Calculated properties

compound  symmetry  functional  remark  result
SrAl2As2  P21/c  DFT (r2SCAN)  -  theoretical density 3.96 g/cm³; energy above the convex hull of competing phases 49 meV per atom
HfFe2In  P4/mmm  DFT (PBEsol)  -  theoretical density 11.53 g/cm³; average nearest-neighbor distance 2.668 Å; lattice parameter along the a axis 4.268 Å; c 3.201 Å; Hf-site bond length averaged over the 14 nearest neighbours 2.844 Å
amorphous Ge0.31Sb0.37Se0.32  -  r2SCAN+rVV10  a learned potential made the glass  mass per unit volume 5.35 g/cm³
SbSF  Pna21  r2SCAN+rVV10  -  theoretical density 4.71 g/cm³; energy above the convex hull of competing phases 52 meV per atom; E_coh 3.47 eV atom⁻¹